Simulation summary

Y$_4$AsSe$_3$ [Pm$\bar{3}$m, no. 221] by r²SCAN => density of states within about 0.4 eV of the Fermi level 0.420 states/eV per atom